DFT results

According to TASK, Cs2SrMnI2Br4 (space group I4/mmm) has a net magnetic moment of 0.50 μB/atom.